{"formula": "cobalt nickel germanide CoNi2Ge2", "sg": "Pbcm", "xc": "r2SCAN", "cell volume (Z = 4) [Å³]": 249.2}
{"formula": "zinc-blende Si0.5Ge0.5", "sg": "F-43m", "xc": "GFN1-xTB (tight binding)", "cell volume V [Å³]": 185.1, "number of atoms in the cell": 8, "volume per atom [Å³]": 23.14}
{"formula": "Sr3B2N4", "sg": "Pm-3m", "xc": "r2SCAN+rVV10", "unit cell volume (27 atoms) [Å³]": 440.1}
{"formula": "cesium manganese selenide Cs2MnSe2", "sg": "Ibam", "xc": "PBE", "unit cell volume (20 atoms) [Å³]": 744.4, "volume per atom [Å³]": 37.22}
{"formula": "Zn2SnGeAs4", "sg": "I-4", "xc": "PBEsol", "unit cell volume [Å³]": 378.8, "number of formula units Z": 2}
{"formula": "NaLiNb2O6", "sg": "R3m", "xc": "PBEsol", "unit-cell volume (hexagonal axes, 30 atoms) [Å³]": 369.8}
{"formula": "2H-ScCuO2", "xc": "r2SCAN", "conventional cell volume (Z = 2) [Å³]": 101.7}
{"formula": "CuNCl", "sg": "Pbam", "xc": "r2SCAN+rVV10", "unit-cell volume [Å³]": 258.6, "number of formula units Z": 4}
{"formula": "zirconium chloride ZrCl4", "sg": "P2/c", "xc": "PBEsol", "cell volume [Å³]": 305.4, "number of formula units Z": 2}
{"formula": "intermetallic DyHgPb", "sg": "F-43m", "xc": "MS-B86bl", "unit cell volume (Z = 4) [Å³]": 353.7}
{"formula": "In2GaPAs2", "sg": "P-4m2", "xc": "PET-MAD-S 1.6+D3(BJ) (machine-learned potential)", "unit-cell volume [Å³]": 302.1, "number of formula units Z": 2}
{"formula": "In6MoO12", "sg": "R-3", "xc": "PBEsol", "unit cell volume (hexagonal axes) [Å³]": 701.8, "number of atoms in the cell": 57}
{"formula": "CdI2-type PtSe2", "xc": "rev-vdW-DF2", "unit cell volume (3 atoms) [Å³]": 63.30}
{"formula": "Sr2Ga", "sg": "C2/m", "xc": "r2SCAN+rVV10", "unit cell volume [Å³]": 472.3, "number of formula units Z": 4}
{"formula": "ferroelectric SrBi2Nb2O9", "xc": "SCAN", "volume of the unit cell [Å³]": 769.4, "number of formula units Z": 4, "volume per atom [Å³]": 13.74}
{"formula": "lanthanum yttrium silicide La2Y2Si3", "sg": "P-6m2", "xc": "PBEsol", "conventional cell volume (Z = 1) [Å³]": 213.1}